crystal; space group; method; result
TlNBr; P21/c; r2SCAN+rVV10; "electron effective mass at 12° from the c axis 0.85 m₀; effective electron mass in the b direction 0.97 m₀; electron eff. mass (12° off the (100) normal) 2.9 m₀"
C12H16CoN6O2S2; P-1; r2SCAN+rVV10; "effective electron mass at 18° to the [10−1] direction 12 m₀; effective electron mass at 12° to the [101] direction 34 m₀; effective mass of electrons (14° from the normal to the a–c plane) 45 m₀"